Within r²SCAN+U, Mo3 O8 Sr2 [P6₃mc] is found to have a D_calc of 5.57 g cm⁻³ and an energy relative to the most stable decomposition products of 214 meV atom⁻¹.
Within r²SCAN+rVV10, Cs1 I5 Pb2 [Cmmm] is found to have a D_calc of 5.27 g cm⁻³, an energy relative to the most stable decomposition products of 64 meV atom⁻¹ and an E_coh per atom of 2.72 eV per atom.
Within DFT (r2SCAN), Ni26Zn8N9 [Amm2] is found to have a D_calc of 8.18 g cm⁻³, an energy relative to the most stable decomposition products of 25 meV atom⁻¹, an E_coh per atom of 4.22 eV per atom and a DOS(EF) of 0.56 per eV per atom.
Ag5 Se6 Te1 [C2/m] was studied in DFT (r2SCAN), where its D_calc equals 7.23 g cm⁻³.
Al1 Be1 Cu1 O4 [Pnma] was studied in r²SCAN+U, where its D_calc equals 4.58 g cm⁻³ and its energy relative to the most stable decomposition products equals 63 meV atom⁻¹.
Within DFT (r2SCAN), niobium(III) nitride (NbN) [Fm-3m] is found to have a D_calc of 8.27 g cm⁻³, an energy relative to the most stable decomposition products of 229 meV atom⁻¹, an E_coh per atom of 6.70 eV per atom and a DOS(EF) of 0.44 per eV per atom. Experiment gives it a density of 8.43 g/cm³ (B1 (NaCl)) and a cohesive energy of 7.405 eV per atom (NaCl type).
Within DFT (r2SCAN), S3 Zr2 [C2/m] is found to have a D_calc of 4.51 g cm⁻³, an energy relative to the most stable decomposition products of -12 meV atom⁻¹, an E_coh per atom of 5.92 eV per atom and a DOS(EF) of 0.47 per eV per atom. In the lab, S3 Zr2 (cubic) shows a density of 4.29 g/cm³ (theoretical density).
Cu1 Nb1 Ru1 Sn1 [F-43m] was studied in DFT (r2SCAN) (remark: elastically unstable), where its D_calc equals 9.88 g cm⁻³.